First-principles data

Compound & Theory & Remark & Result \\
\hline
VSb$_2$ contact to In$_2$AsP(001) & r2SCAN with HSE06 band edges & this method failed its lab check & Schottky barrier to the conduction band 0.05 eV; Schottky barrier to the valence band 0.71 eV \\
Pt contact to AlGaSb$_2$(110) & r2SCAN with HSE06 band edges & this method failed a lab check: a barrier's change between two contacts on one III–V crystal; this method failed a lab check: a barrier's change between two nitrides or other such compounds on Si or Ge & Schottky barrier to the conduction band 0.58 eV \\
Be(0001)/BeO(10$\bar{1}$0) interface & r2SCAN+rVV10 with HSE06 band edges & - & Schottky barrier to the conduction band 5.50 eV \\
Au$_3$In contact to AlN(10$\bar{1}$0) & r2SCAN with HSE06 band edges & this method failed its lab check & Schottky barrier to the conduction band 2.99 eV; Schottky barrier to the valence band 2.61 eV \\
monoclinic Ni$_3$Sn$_4$(20$\bar{1}$)/zircon-type HfSiO$_4$(100) Schottky contact & r2SCAN+rVV10 with HSE06 band edges & this method failed a lab check: a barrier's change between two metals on one substrate & Schottky barrier to the conduction band 2.54 eV; Schottky barrier to the valence band 4.75 eV \\
L10 MnPt(101)/hexagonal AlN(11$\bar{2}$0) Schottky contact & r2SCAN+rVV10 with HSE06 band edges & this method failed a lab check: a barrier's change between two metals on one substrate & Schottky barrier to the conduction band 2.88 eV; Schottky barrier to the valence band 2.77 eV \\
cubic Co$_2$MnSi(110)/cubic ZnSe(110) Schottky contact & r2SCAN+rVV10 with HSE06 band edges & this method failed a lab check: a barrier's change between two metals on one substrate & Schottky barrier to the conduction band 0.13 eV; Schottky barrier to the valence band 2.21 eV \\
Pd(111)/TiO2-terminated BaTiO$_3$(001) interface & r2SCAN+rVV10 with HSE06 band edges & - & Schottky barrier to the conduction band 0.499 eV \\
Hf$_2$Si contact to Si(111), with As segregated at the interface & r2SCAN with HSE06 band edges & this method failed its lab check & Schottky barrier to the conduction band 0.39 eV; Schottky barrier to the valence band 0.73 eV \\
Zr$_5$Ge$_3$ contact to AlSb(110) & r2SCAN with HSE06 band edges & this method failed its lab check & Schottky barrier to the conduction band 0.81 eV; Schottky barrier to the valence band 0.77 eV \\
Pm-3m BaMoO3(110) on P63/mmc InGaO3(11-20) & r2SCAN+rVV10 with HSE06 band edges & this method failed a lab check: a barrier's change between two metals on one substrate & Schottky barrier to the conduction band -0.179 eV; Schottky barrier to the valence band 3.48 eV \\
YGa$_6$ contact to AlN(10$\bar{1}$0) & r2SCAN with HSE06 band edges & this method failed its lab check & Schottky barrier to the conduction band 2.62 eV; Schottky barrier to the valence band 2.99 eV \\